1. Cd2Hg3Se2S3 in Cm: r2SCAN volume of the unit cell 545.1 Å³, number of atoms in the cell 20
2. Ag in Fm-3m: rev-vdW-DF2 conventional cell volume (4 atoms) 69.20 Å³
3. tetragonal LaZrPd6 in P4/mmm, no. 123: r2SCAN conventional cell volume (8 atoms) 137.8 Å³, volume per atom 17.23 Å³
4. ScIrAg6 in Fm-3m: PBEsol volume of the unit cell 532.9 Å³, number of formula units Z 4